Calculated properties

Q: What does DFT-PBEsol give for Zr4PbC2Se in P-6m2?
A: The conventional cell volume is 136.6 Å³, the number of formula units Z is 1 and the volume per atom is 17.08 Å³.

Task: estimate the DFT-r2SCAN result for In3O3N in R-3m.
Answer: unit-cell volume (hexagonal axes) 575.8 Å³ and number of formula units Z 6

Q: What does DFT-r2SCAN give for Rb2LiAuH6 in I4/mmm?
A: The unit cell volume (20 atoms) is 319.9 Å³ and the volume per atom is 15.99 Å³.

Task: estimate the r²SCAN+rVV10 result for Rh7Ni2 in P-31m.
Answer: conventional cell volume (Z = 1) 117.6 Å³ and volume per atom 13.07 Å³

Q: What does DFT-PBEsol give for InScO3 in P3m1?
A: The volume of the unit cell is 58.55 Å³, the number of formula units Z is 1 and the volume per atom is 11.71 Å³.

Task: estimate the DFT-PBEsol result for ordered ZnS0.25Se0.75 in P4/mmm.
Answer: unit-cell volume 141.5 Å³ and number of atoms in the cell 8

Task: estimate the DFT-r2SCAN result for Rb4NaTiWO3F9 in Pm.
Answer: volume of the conventional unit cell (19 atoms) 315.4 Å³

Task: estimate the DFT-r2SCAN result for RuNb2O5 in P-1.
Answer: unit cell volume (Z = 10) 1115 Å³

Task: estimate the r²SCAN+D3(BJ)-ATM result for Ca2YTe3 in P-3m1.
Answer: volume of the unit cell (Z = 1) 183.5 Å³ and volume per atom 30.59 Å³

Q: What does PET-MAD-S 1.6 (machine-learned potential) give for AlPO4 in I-4?
A: The conventional cell volume (12 atoms) is 185.4 Å³.

Q: What does PET-OMAD-S (machine-learned potential) give for ordered Cd0.5Zn0.5Te in R3m?
A: The conventional cell volume (hexagonal axes, 24 atoms) is 745.7 Å³.

Task: estimate the DFT-r2SCAN result for NaO2F2 in C2/m.
Answer: volume of the unit cell (Z = 2) 125.1 Å³ and volume per atom 12.51 Å³

Q: What does PET-MAD-S 1.6+D3(BJ) (machine-learned potential) give for CsKLiSb in P21/m?
A: The conventional cell volume is 300.5 Å³, the number of formula units Z is 2 and the volume per atom is 37.56 Å³.

Q: What does DFT-r2SCAN give for B11 AgTi in P4/nmm?
A: The conventional cell volume is 68.52 Å³ and the number of atoms in the cell is 4.

Q: What does HSE12 give for CdSbTe2Cl in C2/m?
A: The volume of the unit cell is 644.8 Å³ and the number of atoms in the cell is 20.

Q: What does DFT-PBEsol give for NbCoGe in P4/nmm?
A: The volume of the unit cell is 83.44 Å³ and the number of formula units Z is 2.